Q: What does DFT (r2SCAN) give for a V_Au (q = 0) center in Pb4Au3Th3 (I-43d) (Au-rich)?
A: The E_f is 1.47 eV.

Q: What does SCAN give for a Ba_i (q = 0) center in BaKSb (P31m) (27-atom supercell, referenced to the pure elements) (remark: doubtful: it includes the strain energy of another functional's geometry)?
A: The E_f is 1.69 eV.

Q: What does DFT (r2SCAN) give for a neutral B vacancy in Mg8Rh4B (Fd-3m) (B-rich)?
A: The E_f is 1.09 eV.

Q: What does DFT (r2SCAN) give for a V_Cu (q = 0) center in CuYSrS3 (Cmcm) (36-atom supercell, referenced to the pure elements)?
A: The E_f is 1.17 eV.

Task: estimate the DFT (r2SCAN) result for a V_S (q = 0) center (site 3 of 3) in Zn4Cd2S3Se3 (P3m1) (48-atom supercell, referenced to the pure elements).
Answer: E_f 3.98 eV

Q: What does DFT (r2SCAN) give for a V_O (q = 0) center in Ga2GeO5 (Cmcm) (8f site at (0, 0.05, 0.62), O-rich conditions)?
A: The E_f is 4.20 eV.

Q: What does DFT (r2SCAN) give for a V_Pd (q = 0) center (site 1 of 5) in CuPd12Sb3 (P4/mmm) (32-atom supercell, referenced to the pure elements)?
A: The E_f is 1.31 eV.

Q: What does AM05 give for a V_Zr (q = 0) center (14-fold site) in Zr4O (Pm-3m) (O-rich limit, 40-atom supercell) (remark: doubtful: it includes the strain energy of another functional's geometry)?
A: The E_f is 1.25 eV.